First-principles data

1. YIn2AlSb4 [I4/mmm]: PET-MAD-S 1.6 (machine-learned potential) volume of the unit cell (16 atoms) 446.9 Å³
2. tetragonal ScAg$_2$ [I4/mmm, tetragonal]: DFT (PBEsol) volume of the unit cell (6 atoms) 108.3 Å³
3. tetragonal Ca$_3$Hf$_5$C$_5$O$_3$ [P4/mmm, tetragonal]: DFT (PBEsol) volume of the unit cell (16 atoms) 202.7 Å³
4. InGa4AlSb6 [R3]: r2SCAN+D4 volume of the unit cell (hexagonal axes, 36 atoms) 1064 Å³
5. ZnTa2O6 [R3]: r2SCAN meta-GGA volume of the unit cell (hexagonal axes) 327.0 Å³, number of atoms in the cell 27
6. tetragonal LaYMgAl [P4mm, tetragonal]: r2SCAN-L (remark: doubtful: the cell isn't fully relaxed) volume of the unit cell (4 atoms) 108.2 Å³
7. tetragonal ZrCuAl$_5$ [P4/mmm, tetragonal]: r2SCAN meta-GGA volume of the unit cell 116.1 Å³, number of atoms in the cell 7
8. zinc-blende InP [F-43m]: GFN1-xTB (tight binding) volume of the unit cell 213.3 Å³, number of formula units Z 4
9. tetragonal Ru$_4$NiAu [P4/mmm, tetragonal]: GAM volume of the unit cell (Z = 1) 84.56 Å³
10. Cu4BN2Cl [P4/mmm]: vdW-DF-cx volume of the unit cell (Z = 1) 96.23 Å³, volume per atom 12.03 Å³
11. orthorhombic RaRhGe [Pnma, orthorhombic]: r2SCAN meta-GGA volume of the unit cell 349.2 Å³, number of formula units Z 4
12. MgZnO2 [I-42d]: rigid-ion Morse (force field) volume of the unit cell 190.2 Å³, number of formula units Z 4, volume per atom 11.89 Å³